r²SCAN predicts that ErFe2Si2 (No. 139) has a small-sphere absorption in water over the 400–700 nm range of 17 μm²/μm³ and a small-sphere absorption in water over the 700–1350 nm range of 6.6 μm²/μm³.
r²SCAN gives HfPdAu2 (No. 59) a small-sphere absorption in water over the 400–700 nm range of 13 μm²/μm³ and a small-sphere absorption in water over the 700–1350 nm range of 7.0 μm²/μm³.
r²SCAN gives Sr2Pd4In5 (Fmmm) a small-sphere absorption in water over the 400–700 nm range of 29 μm²/μm³ and a small-sphere absorption in water over the 700–1350 nm range of 6.1 μm²/μm³.
r²SCAN gives Ti3Au2In3 (No. 189) a small-sphere absorption in water over the 400–700 nm range of 15 μm²/μm³ and a small-sphere absorption in water over the 700–1350 nm range of 4.6 μm²/μm³.
r²SCAN gives La8IrIn2 (No. 12) a small-sphere absorption in water over the 400–700 nm range of 16 μm²/μm³ and a small-sphere absorption in water over the 700–1350 nm range of 4.3 μm²/μm³.
r²SCAN gives RhPdAuSn (No. 47) a small-sphere absorption in water over the 400–700 nm range of 15 μm²/μm³ and a small-sphere absorption in water over the 700–1350 nm range of 4.0 μm²/μm³.
r²SCAN gives Pd3Cu2Sn (No. 65) a small-sphere absorption in water over the 400–700 nm range of 23 μm²/μm³ and a small-sphere absorption in water over the 700–1350 nm range of 5.2 μm²/μm³.
r²SCAN gives Au2InSb (No. 187) a small-sphere absorption in water over the 400–700 nm range of 13 μm²/μm³ and a small-sphere absorption in water over the 700–1350 nm range of 3.8 μm²/μm³.
r²SCAN gives PdPtZn2 (No. 225) a small-sphere absorption in water over the 400–700 nm range of 25 μm²/μm³ and a small-sphere absorption in water over the 700–1350 nm range of 4.8 μm²/μm³.
r²SCAN gives Dy4CoCd (No. 216) a small-sphere absorption in water over the 400–700 nm range of 14 μm²/μm³ and a small-sphere absorption in water over the 700–1350 nm range of 5.2 μm²/μm³.
r²SCAN gives Pd4Te (No. 43) a small-sphere absorption in water over the 400–700 nm range of 18 μm²/μm³ and a small-sphere absorption in water over the 700–1350 nm range of 5.0 μm²/μm³.
r²SCAN gives Mg7Sn5 (No. 12) a small-sphere absorption in water over the 400–700 nm range of 9.5 μm²/μm³ and a small-sphere absorption in water over the 700–1350 nm range of 3.1 μm²/μm³.
r²SCAN+rVV10 predicts that Sc2SnTe (I41/amd) has a small-sphere absorption in water over the 400–700 nm range of 15 μm²/μm³ and a small-sphere absorption in water over the 700–1350 nm range of 5.8 μm²/μm³.
r²SCAN gives Pd6SbTe2 (No. 107) a small-sphere absorption in water over the 400–700 nm range of 25 μm²/μm³ and a small-sphere absorption in water over the 700–1350 nm range of 5.2 μm²/μm³.
r²SCAN gives YIrGa3 (No. 221) a small-sphere absorption in water over the 400–700 nm range of 12 μm²/μm³ and a small-sphere absorption in water over the 700–1350 nm range of 5.9 μm²/μm³.
r²SCAN predicts that NbV2W (No. 123) has a small-sphere absorption in water over the 400–700 nm range of 11 μm²/μm³ and a small-sphere absorption in water over the 700–1350 nm range of 4.8 μm²/μm³.